{"compound": "Ca3Ti2O7", "space_group": "No. 139", "system": "p-type carriers", "method": "HSE06 with spin–orbit coupling", "S at carrier concentration 1e+18 cm⁻³ and T = 300 K [μV/K]": 610, "S at carrier concentration 1e+19 cm⁻³ and T = 300 K [μV/K]": 412, "S at carrier concentration 1e+20 cm⁻³ and T = 300 K [μV/K]": 217, "S at carrier concentration 1e+21 cm⁻³ and T = 300 K [μV/K]": 65}
{"compound": "Sc2Te3", "space_group": "No. 70", "system": "electron carriers", "method": "r²SCAN with spin–orbit coupling", "remark": "The undoped crystal's own electrons and holes change the coefficient by 10 μV/K or more up to 10²⁰ per cm³ at 300 K, up to 10²⁰ at 600 K and up to 10²⁰ at 900 K, and the second set's often at heavier doping and lower temperature too. Those values hang on the overlap, and on giving electrons and holes the same relaxation time. r2SCAN can close a real gap. HSE06 gives these bands a gap of 0.26 eV", "S at carrier concentration 1e+18 cm⁻³ and T = 300 K [μV/K]": -22, "S at carrier concentration 1e+19 cm⁻³ and T = 300 K [μV/K]": -59, "S at carrier concentration 1e+20 cm⁻³ and T = 300 K [μV/K]": -119, "S at carrier concentration 1e+21 cm⁻³ and T = 300 K [μV/K]": -33}
{"compound": "GaAlN2", "space_group": "I-42d", "system": "electrons", "method": "HSE06 with spin–orbit coupling", "S at carrier concentration 1e+18 cm⁻³ and T = 300 K [μV/K]": -323, "S at carrier concentration 1e+19 cm⁻³ and T = 300 K [μV/K]": -144, "S at carrier concentration 1e+20 cm⁻³ and T = 300 K [μV/K]": -43}
{"compound": "PtSe2", "space_group": "R-3m", "system": "electrons", "method": "HSE06 with spin–orbit coupling", "S at carrier concentration 1e+18 cm⁻³ and T = 300 K [μV/K]": -566, "S at carrier concentration 1e+19 cm⁻³ and T = 300 K [μV/K]": -369, "S at carrier concentration 1e+20 cm⁻³ and T = 300 K [μV/K]": -187, "S at carrier concentration 1e+21 cm⁻³ and T = 300 K [μV/K]": -58}
{"compound": "CdSb2O6", "space_group": "No. 162", "system": "electron carriers", "method": "HSE06 with spin–orbit coupling", "S at carrier concentration 1e+18 cm⁻³ and T = 300 K [μV/K]": -328, "S at carrier concentration 1e+19 cm⁻³ and T = 300 K [μV/K]": -147, "S at carrier concentration 1e+20 cm⁻³ and T = 300 K [μV/K]": -39}
{"compound": "Sr7H12Br2", "space_group": "No. 174", "system": "p-type carriers", "method": "HSE06 with spin–orbit coupling", "S at carrier concentration 1e+18 cm⁻³ and T = 300 K [μV/K]": 674, "S at carrier concentration 1e+19 cm⁻³ and T = 300 K [μV/K]": 476, "S at carrier concentration 1e+20 cm⁻³ and T = 300 K [μV/K]": 283, "S at carrier concentration 1e+21 cm⁻³ and T = 300 K [μV/K]": 107}
{"compound": "YCuO3", "space_group": "No. 57", "system": "electron carriers", "method": "HSE06 with spin–orbit coupling", "S at carrier concentration 1e+18 cm⁻³ and T = 300 K [μV/K]": -711, "S at carrier concentration 1e+19 cm⁻³ and T = 300 K [μV/K]": -513, "S at carrier concentration 1e+20 cm⁻³ and T = 300 K [μV/K]": -316, "S at carrier concentration 1e+21 cm⁻³ and T = 300 K [μV/K]": -141}
{"compound": "Sb3O4F", "space_group": "No. 14", "system": "electron carriers", "method": "r²SCAN with spin–orbit coupling", "S at carrier concentration 1e+18 cm⁻³ and T = 300 K [μV/K]": -589, "S at carrier concentration 1e+19 cm⁻³ and T = 300 K [μV/K]": -391, "S at carrier concentration 1e+20 cm⁻³ and T = 300 K [μV/K]": -197, "S at carrier concentration 1e+21 cm⁻³ and T = 300 K [μV/K]": -51}
{"compound": "NaHg2O2I", "space_group": "No. 180", "system": "p-type carriers", "method": "r²SCAN with spin–orbit coupling", "S at carrier concentration 1e+18 cm⁻³ and T = 300 K [μV/K]": 636, "S at carrier concentration 1e+19 cm⁻³ and T = 300 K [μV/K]": 438, "S at carrier concentration 1e+20 cm⁻³ and T = 300 K [μV/K]": 242, "S at carrier concentration 1e+21 cm⁻³ and T = 300 K [μV/K]": 61}
{"compound": "SrPtGe3", "space_group": "No. 107", "system": "p-type carriers", "method": "r²SCAN with spin–orbit coupling", "remark": "The undoped crystal's own electrons and holes change the coefficient by 10 μV/K or more up to 10²¹ per cm³ at 300 K, up to 10²¹ at 600 K and up to 10²¹ at 900 K, and the second set's often at heavier doping and lower temperature too. Those values, of which some even have their sign reversed, hang on the overlap, and on giving electrons and holes the same relaxation time. HSE06 gives these bands no gap", "S at carrier concentration 1e+18 cm⁻³ and T = 300 K [μV/K]": -3, "S at carrier concentration 1e+19 cm⁻³ and T = 300 K [μV/K]": -3, "S at carrier concentration 1e+20 cm⁻³ and T = 300 K [μV/K]": -3, "S at carrier concentration 1e+21 cm⁻³ and T = 300 K [μV/K]": -2}
{"compound": "YAg(CO3)2", "space_group": "No. 15", "system": "p-type carriers", "method": "HSE06 with spin–orbit coupling", "remark": "The holes are so heavy that they may hop rather than move in bands, which the calculation assumes", "S at carrier concentration 1e+18 cm⁻³ and T = 300 K [μV/K]": 798, "S at carrier concentration 1e+19 cm⁻³ and T = 300 K [μV/K]": 599, "S at carrier concentration 1e+20 cm⁻³ and T = 300 K [μV/K]": 401, "S at carrier concentration 1e+21 cm⁻³ and T = 300 K [μV/K]": 204}
{"compound": "Ga4AsP3", "space_group": "P-43m", "system": "holes", "method": "HSE06 with spin–orbit coupling", "S at carrier concentration 1e+18 cm⁻³ and T = 300 K [μV/K]": 471, "S at carrier concentration 1e+19 cm⁻³ and T = 300 K [μV/K]": 279, "S at carrier concentration 1e+20 cm⁻³ and T = 300 K [μV/K]": 125, "S at carrier concentration 1e+21 cm⁻³ and T = 300 K [μV/K]": 42}
{"compound": "CaLu2O4", "space_group": "Pnma", "system": "holes", "method": "r²SCAN with spin–orbit coupling", "S at carrier concentration 1e+18 cm⁻³ and T = 300 K [μV/K]": 642, "S at carrier concentration 1e+19 cm⁻³ and T = 300 K [μV/K]": 444, "S at carrier concentration 1e+20 cm⁻³ and T = 300 K [μV/K]": 256, "S at carrier concentration 1e+21 cm⁻³ and T = 300 K [μV/K]": 103}
{"compound": "As2Se3", "space_group": "P-3m1", "system": "electrons", "method": "r²SCAN with spin–orbit coupling", "remark": "The undoped crystal's own electrons and holes change the coefficient by 10 μV/K or more up to 10¹⁸ per cm³ at 600 K and up to 10¹⁹ at 900 K, and the second set's often at heavier doping and lower temperature too. Those values hang on the gap, and on giving electrons and holes the same relaxation time. r2SCAN usually makes a gap too narrow. HSE06 gives these bands a gap of 0.83 eV", "S at carrier concentration 1e+18 cm⁻³ and T = 300 K [μV/K]": -401, "S at carrier concentration 1e+19 cm⁻³ and T = 300 K [μV/K]": -231, "S at carrier concentration 1e+20 cm⁻³ and T = 300 K [μV/K]": -95, "S at carrier concentration 1e+21 cm⁻³ and T = 300 K [μV/K]": -45}
{"compound": "γ-TeO2", "space_group": "No. 19", "system": "p-type carriers", "method": "r²SCAN with spin–orbit coupling", "S at carrier concentration 1e+18 cm⁻³ and T = 300 K [μV/K]": 697, "S at carrier concentration 1e+19 cm⁻³ and T = 300 K [μV/K]": 499, "S at carrier concentration 1e+20 cm⁻³ and T = 300 K [μV/K]": 302, "S at carrier concentration 1e+21 cm⁻³ and T = 300 K [μV/K]": 118}
{"compound": "Sr2MgWO6", "space_group": "Fm-3m", "system": "electrons", "method": "r²SCAN with spin–orbit coupling", "S at carrier concentration 1e+18 cm⁻³ and T = 300 K [μV/K]": -716, "S at carrier concentration 1e+19 cm⁻³ and T = 300 K [μV/K]": -518, "S at carrier concentration 1e+20 cm⁻³ and T = 300 K [μV/K]": -321, "S at carrier concentration 1e+21 cm⁻³ and T = 300 K [μV/K]": -132}
{"compound": "CaCrO4", "space_group": "Cmcm", "system": "holes", "method": "HSE06 with spin–orbit coupling", "S at carrier concentration 1e+18 cm⁻³ and T = 300 K [μV/K]": 694, "S at carrier concentration 1e+19 cm⁻³ and T = 300 K [μV/K]": 496, "S at carrier concentration 1e+20 cm⁻³ and T = 300 K [μV/K]": 298, "S at carrier concentration 1e+21 cm⁻³ and T = 300 K [μV/K]": 114}
{"compound": "SrTiO3", "space_group": "R-3c", "system": "holes", "method": "HSE06 with spin–orbit coupling", "S at carrier concentration 1e+18 cm⁻³ and T = 300 K [μV/K]": 741, "S at carrier concentration 1e+19 cm⁻³ and T = 300 K [μV/K]": 543, "S at carrier concentration 1e+20 cm⁻³ and T = 300 K [μV/K]": 346, "S at carrier concentration 1e+21 cm⁻³ and T = 300 K [μV/K]": 159}
{"compound": "NdOBr", "space_group": "P4/nmm", "system": "electrons", "method": "r²SCAN with spin–orbit coupling", "S at carrier concentration 1e+18 cm⁻³ and T = 300 K [μV/K]": -673, "S at carrier concentration 1e+19 cm⁻³ and T = 300 K [μV/K]": -475, "S at carrier concentration 1e+20 cm⁻³ and T = 300 K [μV/K]": -283, "S at carrier concentration 1e+21 cm⁻³ and T = 300 K [μV/K]": -110}
{"compound": "BaAgBiSe3", "space_group": "P21/m", "system": "holes", "method": "r²SCAN with spin–orbit coupling", "remark": "The undoped crystal's own electrons and holes change the coefficient by 10 μV/K or more up to 10¹⁸ per cm³ at 600 K and up to 10¹⁹ at 900 K, and the second set's often at heavier doping and lower temperature too. Those values, of which some even have their sign reversed, hang on the gap, and on giving electrons and holes the same relaxation time. r2SCAN usually makes a gap too narrow. HSE06 gives these bands a gap of 1.00 eV", "S at carrier concentration 1e+18 cm⁻³ and T = 300 K [μV/K]": 601, "S at carrier concentration 1e+19 cm⁻³ and T = 300 K [μV/K]": 403, "S at carrier concentration 1e+20 cm⁻³ and T = 300 K [μV/K]": 206, "S at carrier concentration 1e+21 cm⁻³ and T = 300 K [μV/K]": 20}
{"compound": "Sb2AsS2", "space_group": "No. 12", "system": "p-type carriers", "method": "r²SCAN with spin–orbit coupling", "remark": "The undoped crystal's own electrons and holes change the coefficient by 10 μV/K or more up to 10¹⁸ per cm³ at 600 K and up to 10¹⁹ at 900 K, and the second set's often at heavier doping and lower temperature too. Those values, of which some even have their sign reversed, hang on the gap, and on giving electrons and holes the same relaxation time. r2SCAN usually makes a gap too narrow. HSE06 gives these bands a gap of 0.59 eV", "S at carrier concentration 1e+18 cm⁻³ and T = 300 K [μV/K]": 374, "S at carrier concentration 1e+19 cm⁻³ and T = 300 K [μV/K]": 185, "S at carrier concentration 1e+20 cm⁻³ and T = 300 K [μV/K]": 57}
{"compound": "La3AsS6", "space_group": "No. 36", "system": "p-type carriers", "method": "HSE06 with spin–orbit coupling", "S at carrier concentration 1e+18 cm⁻³ and T = 300 K [μV/K]": 607, "S at carrier concentration 1e+19 cm⁻³ and T = 300 K [μV/K]": 410, "S at carrier concentration 1e+20 cm⁻³ and T = 300 K [μV/K]": 219, "S at carrier concentration 1e+21 cm⁻³ and T = 300 K [μV/K]": 60}
{"compound": "Y2TiSnO7", "space_group": "Imma", "system": "electrons", "method": "HSE06 with spin–orbit coupling", "S at carrier concentration 1e+18 cm⁻³ and T = 300 K [μV/K]": -562, "S at carrier concentration 1e+19 cm⁻³ and T = 300 K [μV/K]": -365, "S at carrier concentration 1e+20 cm⁻³ and T = 300 K [μV/K]": -180, "S at carrier concentration 1e+21 cm⁻³ and T = 300 K [μV/K]": -63}
{"compound": "AgCu(BF4)2", "space_group": "P-3m1", "system": "electrons", "method": "HSE06 with spin–orbit coupling", "S at carrier concentration 1e+18 cm⁻³ and T = 300 K [μV/K]": -443, "S at carrier concentration 1e+19 cm⁻³ and T = 300 K [μV/K]": -250, "S at carrier concentration 1e+20 cm⁻³ and T = 300 K [μV/K]": -90, "S at carrier concentration 1e+21 cm⁻³ and T = 300 K [μV/K]": -21}